Compound	Space group	Case	Theory	Surface ionization energy [eV]
In$_2$P$_6$Sr$_5$(100) surface	Pbam	terminated by Sr over P and P, from the bulk band edges	HSE	3.96